DFT results

Zr3PtC (space group Cmcm) was studied in DFT (r2SCAN), where its Fermi-level DOS including spin-orbit effects equals 0.52 per eV per atom and its atomization energy per atom with SOC equals 6.85 eV atom⁻¹.
Within a dielectric-dependent hybrid + spin-orbit coupling, the junction between β-Al0.25Ga1.75O3 and β-Ga2O3, pseudomorphic on β-Al0.25Ga1.75O3(001) (remark: this method failed a lab check: barrier for holes) is found to have a valence band offset E_v(β-Al0.25Ga1.75O3) − E_v(β-Ga2O3) of -0.013 eV.
BaScHg2Al2 (space group P-3m1) was studied in LDA (VWN), where its calculated electronic band gap equals 0.00 eV.
Within r2SCAN + spin-orbit coupling, HfMnPt2 (space group P4/mmm) is found to have a MAE per unit volume of -4.61 MJ/m³ and a magnetic anisotropy ΔE of -1.9 meV per magnetic atom.
Within r2SCAN + spin-orbit coupling, holes in RbSc3F10 (space group Pmma) (remark: The holes are so heavy that they may hop rather than move in bands, which the calculation assumes) is found to have a max. power factor/τ (T = 300 K) of 15 ×10¹⁰ W/(m K² s), a max. power factor/τ (T = 600 K) of 17 ×10¹⁰ W/(m K² s) and a max. power factor/τ (T = 900 K) of 16 ×10¹⁰ W/(m K² s).
NpPuO6Br2 (space group C2/m) was studied in DFT (r2SCAN), where its Fermi-level DOS including spin-orbit effects equals 0.35 per eV per atom.
Within r2SCAN+U+rVV10, copper selenite (space group C2/m) is found to have a convex hull distance ΔE_hull of 39 meV atom⁻¹ and a crystallographic density D_x of 4.73 g/cm3.
Within r2SCAN + spin-orbit coupling, electrons in Ca4TiN4 (space group P-1) is found to have a 600 K Seebeck coefficient when doped to 1e+18 carriers per cubic centimeter of -518 μV/K, a 600 K Seebeck coefficient when doped to 1e+19 carriers per cubic centimeter of -322 μV/K, a 600 K Seebeck coefficient when doped to 1e+20 carriers per cubic centimeter of -146 μV/K and a 600 K Seebeck coefficient when doped to 1e+21 carriers per cubic centimeter of -65 μV/K.
KMgPCl6 (space group P312) ((10-10)-plane biaxial strain: +2.4%) was studied in DFT (r2SCAN), where its calculated electronic band gap equals 3.44 eV.
Within DFT (r2SCAN), monoclinic aluminum niobate (space group C2/m) (600 K) is found to have a lattice thermal conductivity κ_L of 7.9 W/mK, a lattice thermal conductivity κ_l in the absence of isotopic disorder of 7.9 W/mK, a lattice thermal conductivity at a grain size of 100 nm of 5.4 W/mK, a lattice contribution to the thermal diffusivity of 2.5 mm²/s, an isochoric heat capacity per unit volume of 3.17 MJ/(m³ K) and a heat-capacity-weighted anharmonic linewidth (% of frequency) of 3.1.
Electrons in Li2ZnGeO4 (space group Pmn21) was studied in r2SCAN + spin-orbit coupling, where its 300 K Seebeck coefficient when doped to 1e+18 carriers per cubic centimeter equals -375 μV/K, its 300 K Seebeck coefficient when doped to 1e+19 carriers per cubic centimeter equals -187 μV/K and its 300 K Seebeck coefficient when doped to 1e+20 carriers per cubic centimeter equals -56 μV/K.
Within DFT (r2SCAN), ZnNi2V2O8 (space group Cmce) is found to have an E_f of -2.03 eV atom⁻¹.